With PBEsol, we obtain for AlB2N3 (I-4m2) a conventional cell volume (12 atoms) of 87.35 Å³.
With r²SCAN, we obtain for rhombohedral SrSn2P2 (R-3m) a cell volume (hexagonal axes, Z = 3) of 392.9 Å³ and a volume per atom of 26.19 Å³.
With r²SCAN, we obtain for monoclinic Mg3Se2Te (Cc) a volume of the conventional unit cell (Z = 4) of 686.1 Å³.
With SevenNet-0 (machine-learned potential), we obtain for orthorhombic CuAuAgIn (Pmm2) a unit cell volume (8 atoms) of 140.4 Å³.
Calculations on monoclinic Ta3NbAs4P4 (Cm) with PBE yield a conventional cell volume of 414.0 Å³ and a number of formula units Z of 2.
With GFN1-xTB (tight binding), we obtain for rhombohedral Ga7AlN2As6 (R3m) a unit cell volume (hexagonal axes) of 1001 Å³, a number of formula units Z of 3 and a volume per atom of 20.86 Å³.
With r²SCAN, we obtain for KTaAs2 (I-42d) a unit cell volume of 539.0 Å³ and a number of atoms in the cell of 16.
Calculations on HfFe4Ni15 (P4/mmm) with r²SCAN yield a conventional cell volume (20 atoms) of 224.4 Å³ and a volume per atom of 11.22 Å³.
Calculations on cubic FeIrMnAl (F-43m) with MACE-MPA-0 (machine-learned potential) yield a unit cell volume (16 atoms) of 214.7 Å³ and a volume per atom of 13.42 Å³.
Calculations on Pb3CdTe4 (C2/m) with PET-OMAD-S (machine-learned potential) yield a cell volume (Z = 2) of 506.5 Å³.
Calculations on tetragonal Cu3SbSe4 (I-42m) with PBEsol yield a unit cell volume of 355.1 Å³ and a number of formula units Z of 2.
Calculations on orthorhombic Mn2Fe3Co3 (Pmm2) with LDA (remark: doubtful) yield a unit cell volume (Z = 1) of 77.55 Å³.